Compound, Space group, Method, Result
TaNiIr, "Cmcm, orthorhombic", r2SCAN, unscreened free-electron (Drude) plasma energy 4.23 eV; lowest principal unscreened plasma frequency 2.77 eV; first (lowest) plasmon energy 16.84 eV; solar-weighted absorptance of an optically thick sample 41 %; luminous transmittance T_lum for a 10 nm thin film 21 %; hyperbolic window width 0.00 eV
Co4Pt5, "I4/mmm, tetragonal", rVV10, magnetic moment 1.0 μ_B/atom